DFT-r2SCAN run on Ca2GaSnN (#11) finished: net moment = 0.00 μB/formula unit
DFT-PBE run on CsLa2CuSe4 (#63) finished: total magnetic moment per formula unit = 0.00 μB
DFT-PBEsol run on NdYLu2O6 (#155) (remark: another spin order may be lower) finished: magnetic moment = 3.0 μB/formula unit
DFT-r2SCAN run on Pd5BH4 (#87) finished: magnetic moment = 0.00 μB/formula unit